With DFT (r2SCAN), we obtain for orthorhombic TlAc3O6 [Cmc21] a number of 6s electrons per thallium atom in filled states of 0.8, a DOS-weighted average of E − E_VBM over occupied Tl 6s states of -5.06 eV, a number of 6p electrons per thallium atom in filled states of 0.8, a DOS-weighted average of E − E_VBM over occupied Tl 6p states of -2.14 eV, a number of 6d electrons per actinium atom in filled states of 1.1 and a DOS-weighted average of E − E_VBM over occupied Ac 6d states of -1.69 eV.
Calculations on triclinic Tl2InTiBr6 [P-1] with r2SCAN+U+rVV10 yield an effective mass m_n* for electrons 8° away from [101] of 1.2 m_0, an effective mass m_n* for electrons 19° away from [10−1] of 2.4 m_0 and a conduction-band effective mass 19° off the ac-plane normal of 6.8 m_0.
With DFT (r2SCAN), we obtain for monoclinic K3NaTh2O6 [C2/c] an electron DOS mass m_de of 0.49 m_0, an effective density of states in the conduction band at room temperature of 8.7e+18 per cm³, a spacing of the two lowest CBs of 0.66 eV, a hole effective mass m_h* of 6.1 m_0, an effective hole mass for density of states calculations of 8.6 m_0 and a N_V (300 K) of 6.3e+20 per cm³.
With hybrid DFT (HSE06), we obtain for tetragonal La2WO6 [I41/acd] a formation enthalpy of -3.1 eV per atom. As measured, La2WO6 (phase not stated) has a formation enthalpy of -2807 kJ/mol.
Calculations on tetragonal Ti3Rh2Pd [P4/mmm] with DFT (r2SCAN) yield an elastic stiffness constant C11 of 277 GPa, an elastic stiffness constant C12 of 107 GPa, an elastic stiffness constant C13 of 150 GPa, an elastic stiffness constant C33 of 260 GPa, an elastic stiffness constant C44 of 67.2 GPa and an elastic stiffness constant C66 of 45.9 GPa.
With DFT (r2SCAN), we obtain for rhombohedral Zr2Ni17 [R-3m] a volume per atom of 12 Å³/atom.
With DFT (LDA), we obtain for monoclinic Rb5AgC2O6F2 [Pm] a CBM effective mass of 0.68 m_0.
Calculations on tetragonal Sr2ZnGa3Al4 [P-4m2] with DFT (r2SCAN) yield a V_zz at the Sr nucleus of 1.94 ×10²¹ V/m², a η of the EFG at Sr of 0.64, a magnitude of e²qQ/h at the Sr site of 14.3 MHz, a highest-frequency Sr NQR line of 2.30 MHz, a V_zz at the Zn nucleus of -5.30 ×10²¹ V/m² and a η of the EFG at Zn of 0.00.
With r2SCAN with HSE06 band edges, we obtain for antisite tantalum on the indium sublattice (Ta_In) in double perovskite Ba2InTaO6 (remark: further charges may be stable) a transition level ε(2+/+) measured from the VBM of 4.69 eV, a transition level ε(2+/+) measured down from the CBM of 1.19 eV, a transition level ε(+/0) measured from the VBM of 4.74 eV, a donor ionization energy (+/0) of 1.14 eV, an acceptor ionization energy (0/−) of 4.78 eV and a transition level ε(0/−) measured down from the CBM of 1.10 eV.
Calculations on CaCu6In6 [Immm] with DFT (r2SCAN) yield a plasma energy ħω_p of 5.38 eV, a root-mean-square Fermi velocity of 8.09 ×10⁵ m/s, a ρλ of 14.5 ×10⁻¹⁶ Ω m², an ω_p,min of 4.93 eV, a largest principal plasma frequency of 6.15 eV and a resistivity scaling figure of merit ρλ for the best axis of 11.8 ×10⁻¹⁶ Ω m².
Calculations on hole transport in monoclinic Sc2OSe2 [C2/m] with r2SCAN with spin–orbit coupling yield a largest ratio of power factor to scattering time at room temperature with a thermopower of at least 100 μV/K in magnitude of 4.2 ×10¹⁰ W/(m K² s).
Calculations on V3(PO4)4 [C2/c] with r2SCAN+U+rVV10 yield an energy separation between the spin-up and spin-down valence band maxima of 0.85 eV and a spin splitting between the conduction band edges of 0.81 eV.
With PET-MAD-S 1.6 (machine-learned potential), we obtain for monoclinic CdZn3S2Te2 [Pm] a lowest ω_opt(Γ) (< 0 if imaginary) of 47.15 cm⁻¹.
With HSE06 with spin–orbit coupling, we obtain for electrons in YNbN2 [P63/mmc] a S (900 K, doping 1e+19 cm⁻³) of -234 uV/K, a S (900 K, doping 1e+20 cm⁻³) of -229 uV/K and a S (900 K, doping 1e+21 cm⁻³) of -106 uV/K.
With TM, we obtain for ZrAu [P4/nmm] a density of electronic states g(E) within roughly 0.2 eV on either side of the Fermi level of 0.525 states/eV per atom and a mean Fermi speed of 4.739 10⁵ m/s.
With DFT (r2SCAN), we obtain for monoclinic Ba2Zr6O13 [C2/m] a plasma energy ħω_p of 1.90 eV, a root-mean-square Fermi velocity of 5.36 ×10⁵ m/s, a ρλ of 73.7 ×10⁻¹⁶ Ω m², an ω_p,min of 0.15 eV, a largest principal plasma frequency of 3.27 eV and a resistivity scaling figure of merit ρλ for the best axis of 24.9 ×10⁻¹⁶ Ω m².